DFT results

Task: estimate the PET-MAD-S 1.6 (machine-learned potential) result for Lu₂Y (R-3m, no. 166).
Answer: unit-cell volume (hexagonal axes, Z = 3) 269.1 Å³

Q: What does DFT-LDA give for TaP₂ (P-1, no. 2)?
A: The unit cell volume (6 atoms) is 91.93 Å³.

Q: What does r²SCAN give for Ti₃Pt₄ (I4/mmm, no. 139)?
A: The cell volume V is 222.9 Å³ and the number of formula units Z is 2.

Task: estimate the GGA-PBEsol result for CuPtMn2 (F-43m) (remark: not the ground state).
Answer: unit cell volume (Z = 4) 211.5 Å³

Task: estimate the AM05 result for In₂Ga₂PNAs₂ (Pm, no. 6).
Answer: unit cell volume 170.5 Å³ and number of formula units Z 1

Q: What does r2SCAN+U give for Mn₂F₇ (C2/m, no. 12)?
A: The unit cell volume is 478.4 Å³, the number of formula units Z is 4 and the volume per atom is 13.29 Å³.

Task: estimate the GGA-PBE result for RuIrPtNi (Pmmm, no. 47).
Answer: cell volume V (4 atoms) 55.13 Å³ and volume per atom 13.78 Å³

Task: estimate the r²SCAN result for Sr2ScNbO6 (Fm-3m).
Answer: unit cell volume (Z = 4) 532.6 Å³

Task: estimate the r²SCAN result for Ba₃CaIr₂O₉ (P6₃/mmc, no. 194).
Answer: cell volume V 438.9 Å³ and number of formula units Z 2

Q: What does PET-MAD-S 1.6 (machine-learned potential) give for Ga5BN4As2 (P3m1)?
A: The cell volume V (12 atoms) is 160.3 Å³.

Q: What does SOGGA give for TiAl3-type Pd₃In?
A: The unit-cell volume is 123.8 Å³ and the number of formula units Z is 2.

Q: What does GGA-PBEsol give for Ca5Cu2H14 (I4/mmm)?
A: The volume of the unit cell (42 atoms) is 401.5 Å³.

Task: estimate the r2SCAN+rVV10 result for Ba₄SiTe₂ (I-42d, no. 122).
Answer: unit cell volume 1097 Å³, number of formula units Z 4 and volume per atom 39.19 Å³

Task: estimate the r2SCAN+U result for Ca₃Co₂O₆ (C2/c, no. 15).
Answer: conventional cell volume 491.0 Å³, number of formula units Z 4 and volume per atom 11.16 Å³

Task: estimate the r²SCAN result for TiNbRu₄IrAl₃ (Amm2, no. 38).
Answer: cell volume V (Z = 2) 284.3 Å³

Task: estimate the r²SCAN result for Cs₆MgTl₆Ge₆ (R-3, no. 148).
Answer: unit cell volume (hexagonal axes) 2302 Å³, number of formula units Z 3 and volume per atom 40.38 Å³

Task: estimate the r²SCAN result for Sc₂Se₃ (P2₁/m, no. 11).
Answer: unit cell volume (10 atoms) 247.6 Å³

Task: estimate the r²SCAN result for half-Heusler TbNiBi.
Answer: unit-cell volume (Z = 4) 268.3 Å³

Q: What does r2SCANh give for Y2FeCrO6 (P21/c)?
A: The cell volume V (Z = 2) is 220.4 Å³.

Task: estimate the MACE-MPA-0 (machine-learned potential) result for Pb4ZnS3Se2 (I4mm).
Answer: cell volume (20 atoms) 539.8 Å³

Task: estimate the r²SCAN result for BaAlRhO₄ (P-1, no. 2).
Answer: unit cell volume 186.6 Å³ and number of atoms in the cell 14

Task: estimate the r²SCAN result for monoclinic PrAl₃(BO₃)₄.
Answer: unit cell volume 740.8 Å³ and number of atoms in the cell 80

Q: What does HSEsol give for NaBaBi (P-62m, no. 189)?
A: The unit cell volume is 322.8 Å³ and the number of formula units Z is 3.

Q: What does r2SCAN+rVV10 give for LiTl₂CuTe₂ (Pmn2₁, no. 31)?
A: The unit cell volume is 303.2 Å³, the number of atoms in the cell is 12 and the volume per atom is 25.27 Å³.